Calculated properties

Task: estimate the r²SCAN result for FMnO [I4$_1$/a, tetragonal].
Answer: unit-cell volume (48 atoms) 544.3 Å³

Task: estimate the HSE06 result for yttrium niobate [I4$_1$/amd, tetragonal].
Answer: conventional cell volume 348.2 Å³, number of formula units Z 4 and volume per atom 14.51 Å³

Q: What does r²SCAN give for BeCd$_2$SeTe$_2$ [I$\bar{4}$m2, tetragonal]?
A: The unit cell volume is 343.8 Å³ and the number of formula units Z is 2.

Q: What does SOGGA give for AgBaGe [P4/nmm, tetragonal]?
A: The unit cell volume (Z = 2) is 156.2 Å³ and the volume per atom is 26.04 Å³.

Q: What does r²SCAN give for Li$_5$O$_{24}$Sr$_4$Ta$_7$ [R3, rhombohedral]?
A: The unit cell volume (hexagonal axes) is 1452 Å³, the number of atoms in the cell is 120 and the volume per atom is 12.10 Å³.

Task: estimate the r²SCAN result for delafossite CuO$_2$Rh.
Answer: volume of the unit cell (hexagonal axes) 141.1 Å³, number of atoms in the cell 12 and volume per atom 11.76 Å³

Q: What does PET-MAD-S 1.6 (machine-learned potential) give for C$_5$HfSi$_4$ [R3m, rhombohedral]?
A: The unit cell volume (hexagonal axes, 30 atoms) is 343.3 Å³.

Q: What does PBEsol give for testibiopalladite (PdSbTe)?
A: The conventional cell volume is 278.5 Å³ and the number of atoms in the cell is 12.

Task: estimate the BLYP+D3(BJ) result for Mg2TeSe [P4/mmm].
Answer: unit cell volume 90.58 Å³, number of formula units Z 1 and volume per atom 22.65 Å³

Q: What does PBEsol give for Ag$_3$F$_7$Hf [Cm, monoclinic]?
A: The conventional cell volume is 318.3 Å³ and the number of formula units Z is 2.

Task: estimate the LDA result for InSn$_7$ [I$\bar{4}$2m, tetragonal].
Answer: cell volume V 416.1 Å³ and number of formula units Z 2

Task: estimate the PBE result for Sm2Rh11 [P-3m1].
Answer: conventional cell volume (13 atoms) 216.8 Å³